First-principles data

formula, symmetry, system, method, remark, result
AgIn4AlSe8, No. 111, 600 K, r2SCAN+rVV10, -, frequency below which heat is carried (50%) 26 cm-1; frequency below which heat is carried (90%) 66 cm-1
SrCaSn, -, "(110)-oriented film, ca. 11 Å thick, outermost calcium exchanged for magnesium", r²SCAN, -, ionization energy 3.48 eV
HfTa5, No. 65, -, r²SCAN, -, wavelength (dip in reflectance) 500 nm; reflectance (dip in reflectance) 36 %
CsPb(CO3)2, No. 15, -, r²SCAN, -, wavelength (dip in reflectance) 690 nm; reflectance (dip in reflectance) 5 %
Cu2HgSiSe4, No. 121, -, r2SCAN shifted to the HSE06 gap, -, theoretical onset above band gap 0.03 eV; onset of direct absorption at 10 per μm 1.93 eV; direct absorption at 589 nm 12 per μm; efficiency of an ideal solar cell 0.5 μm thick by direct absorption 29.7 %
Cd4BeTe5, R3m, -, r2SCAN+rVV10, -, magnetic moment 0.00 μB per atom
AuAlTe2, No. 72, "H interstitial (H_i), under the most favorable growth conditions for the defect", r2SCAN+rVV10 with HSE06 band edges, -, formation energy with Fermi level in mid gap 1.29 eV
P63/mmc Hf(0001) on P63/mmc MoSe2(0001), -, -, r2SCAN+rVV10 with HSE06 band edges, this method failed a lab check: a barrier's change between two metals on one substrate, electron barrier 0.560 eV; hole barrier 0.841 eV
Zr4Ta4CuAu3, No. 107, -, EAM (force field), doubtful: it relaxed to a cell whose proportions differ from the given one's by over 8%, shear modulus (Hill average) 40.80 GPa; Young's modulus (Hill average) 111.7 GPa; elastic constant C11 212.7 GPa; elastic constant C12 89.76 GPa; elastic constant C13 126.0 GPa; elastic constant C33 168.6 GPa
Ba3V4O13, No. 15, -, r²SCAN, -, "rms displacement at 298 K (Ba, a) 0.100 Å; rms displacement at 298 K (Ba, b) 0.116 Å; rms displacement at 298 K (Ba, c) 0.119 Å; rms displacement at 298 K (V, a) 0.104 Å; rms displacement at 298 K (V, b) 0.102 Å; rms displacement at 298 K (V, c) 0.113 Å"
RhCuZnGa, Pmmm, -, r²SCAN, -, elastic constant (C11) 181 GPa; elastic constant (C12) 173 GPa; elastic constant (C13) 158 GPa; elastic constant (C22) 235 GPa; elastic constant (C23) 104 GPa; elastic constant (C33) 227 GPa
MnCoRuSn, No. 216, -, r²SCAN, -, density 9.55 g/cm³; energy above competing phases 39 meV/atom; cohesive energy 4.52 eV/atom; states at Fermi level 0.31 per eV per atom
Pt_Ni at the NiSi(212)/Si(001) interface, -, 1.69×10¹⁴/cm², HSE, the contact is strongly strained; an idealized interface; the same calculation in r2SCAN failed its lab check, "energy relative to the main interface site (in place of Ni, in the second atomic layer of NiSi) 0.00 eV; energy relative to the main interface site (in place of Ni, in the third atomic layer of NiSi) 0.09 eV; energy relative to the main interface site (in place of Ni, in the interior of NiSi) 0.21 eV"
(Al2O3)0.371(TiO2)0.571(Sc2O3)0.057 glass, -, -, r2SCAN+rVV10, a learned potential made the glass, density 3.615 g/cm³; Young's modulus 148.141 GPa; mean coordination of the cations 5.201; mean bond length 1.900 Å; formation energy -3.300 eV/atom
LiAlTe2 (lithium aluminum ditelluride), No. 164, -, PET-OMAD-S (machine-learned potential), -, elastic constant C44 12.67 GPa; Poisson's ratio (Hill average) 0.311; longitudinal speed of sound in a polycrystal 3.689 km/s; transverse speed of sound in a polycrystal 1.932 km/s; elastic Debye temperature 224.7 K
As17Te83 glass, -, -, r2SCAN+rVV10, -, density 5.570 g/cm³; Young's modulus 18.458 GPa; mean coordination 2.376; mean bond length 2.767 Å; formation energy 0.124 eV/atom
CaLa2Se4, No. 63, -, r2SCAN+rVV10, -, energy above hull 113 meV/atom; cohesive energy 5.31 eV/atom; density 5.00 g/cm³
KLi3TiS4, No. 215, -, HSE, -, lattice constant a 6.112 Å; density 1.717 g/cm³; mean distance to the nearest neighbour 2.426 Å
Al4B6O15, R3, at 300 K, r²SCAN, -, lattice thermal conductivity 15 W/(m K); isotopically pure lattice thermal conductivity 15 W/(m K); lattice thermal conductivity in 100 nm grains 8.1 W/(m K); lattice thermal diffusivity 6.6 mm²/s; isochoric heat capacity 2.30 MJ/(m³ K); heat capacity weighted anharmonic linewidth percent of frequency 0.80
Au2Ga, No. 11, -, r²SCAN, -, elastic constant (C44) 26.0 GPa; elastic constant (C55) 28.9 GPa; elastic constant (C66) 26.3 GPa; elastic constant (C15) -6.9 GPa; elastic constant (C25) 1.5 GPa; elastic constant (C35) -7.3 GPa
Sc2Co2In, Cmmm, -, r²SCAN, -, mean interband ε2 from 800 to 2500 nm 27
BaAg2GeSe2S2, No. 5, -, r2SCAN+rVV10 and r2SCAN, signs depend on the cell's orientation, piezoelectric stress coefficient (e14) -0.04 C/m²; piezoelectric stress coefficient (e16) 0.18 C/m²; piezoelectric stress coefficient (e21) 0.24 C/m²; piezoelectric stress coefficient (e22) 0.13 C/m²; piezoelectric stress coefficient (e23) 0.13 C/m²; piezoelectric stress coefficient (e25) 0.00 C/m²
rhombohedral InSe(0001)/MgAl2Se4(0001), -, -, r2SCAN+rVV10, -, work of separation 0.25 J/m²; shortest distance across 3.86 Å; interface dipole 0.03 eV
lithium niobite (LiNbO2), -, -, "r2SCANh, of the electrons alone, at long wavelengths", -, birefringence 1.332; refractive index 2.841
Ge4TeSe3, R3m, -, r2SCAN+rVV10, -, vibrational free energy (50 K) 21 meV/atom; vibrational free energy (100 K) 14 meV/atom; vibrational free energy (200 K) -12 meV/atom; vibrational free energy (298 K) -51 meV/atom; vibrational free energy (600 K) -212 meV/atom; vibrational free energy (1000 K) -486 meV/atom
chalcopyrite zinc silicon diarsenide, -, -, r²SCAN, -, largest shear thickness coupling k2 0.2 %; largest clamped film e31f 0.16 C/m²; largest harvesting figure 0.2 GPa
OsOI2Cl, C2/m, -, r2SCAN+rVV10, -, nearest neighbours (Os–O) 1.84 Å; nearest neighbours (Os–Cl) 2.32 Å; nearest neighbours (Os–I) 2.67 Å
C2/m Ga2O3(100) on F-43m ZnSe(110), -, -, r2SCAN+rVV10, -, work of separation 0.29 J/m²; shortest distance across 2.25 Å; interface dipole -0.01 eV
Sc3Hf4Zr, No. 25, -, r²SCAN, -, volume 22.8 Å³ per atom
LiCd2InSe4, I-42m, -1.5% biaxial strain in the (001) plane, GGA-PBEsol, -, electron effective mass 0.13 electron masses
Sr3MgGe2O8, No. 15, -, r²SCAN, -, "rms displacement at 298 K (Ge, a) 0.071 Å; rms displacement at 298 K (Ge, b) 0.067 Å; rms displacement at 298 K (Ge, c) 0.065 Å; rms displacement at 298 K (O, a) 0.122 Å; rms displacement at 298 K (O, b) 0.105 Å; rms displacement at 298 K (O, c) 0.099 Å"
Ba3LaIrO6, R-3c, -, r²SCAN, -, static dielectric constant 17.3